Simulation summary

- Y2LaCa3Te6 (space group C2/m): r²SCAN+rVV10 mean atoms-in-molecules (AIM) basin volume for Ca 14.6 Å3, mean atoms-in-molecules (AIM) basin volume for La 24.3 Å3, mean atoms-in-molecules (AIM) basin volume for Y 17.6 Å3, mean atoms-in-molecules (AIM) basin volume for Te 44.7 Å3
- IrBa2O4 (space group P4/mmm): r²SCAN with spin–orbit coupling anisotropy constant K 19.5 MJ/m³, magnetic anisotropy energy (MAE) 16 meV per magnetic atom
- Sn4ZnAg3Ca2 (space group P-4m2): r²SCAN density of states at the Fermi energy 0.30 per eV per atom
- Ag3K3As2 (space group R-3m): HSE theoretical VBM–CBM gap 1.75 eV